With r²SCAN+U, we obtain for AgCu<sub>3</sub>Cr<sub>4</sub>O<sub>12</sub> (silver copper chromium oxide) [Im-3, no. 204] an energy above the convex hull of 41 meV per atom, a Fermi-level density of states of 0.36 per eV per atom, an unrenormalized Sommerfeld coefficient γ<sub>0</sub> of 16.8 mJ/(mol K²) and a ρ<sub>calc</sub> of 6.13 g/cc.